Simulation summary

Compound	Space group	Case	Method	Result
Bi6MoO12	R-3	-	DFT (r2SCAN)	K_0 69 GPa
hexagonal SnMoS₂Te₂	P-6m2, No. 187	-	rVV10	V/N 24.7 Å3/atom
hexagonal DyIr₃B₂	P6/mmm, No. 191	hole-type charge carriers	hybrid DFT (HSE06)	absolute Seebeck coefficient S(T = 900 K) at doping level N = 1e+18 cm⁻³ -17 μV/K; absolute Seebeck coefficient S(T = 900 K) at doping level N = 1e+19 cm⁻³ -17 μV/K; absolute Seebeck coefficient S(T = 900 K) at doping level N = 1e+20 cm⁻³ -17 μV/K; absolute Seebeck coefficient S(T = 900 K) at doping level N = 1e+21 cm⁻³ -16 μV/K
Ba2NiCu	R3m	-	SevenNet-0 (machine-learned potential)	lowest zone-centre optic mode frequency (negative when imaginary) 37.68 1/cm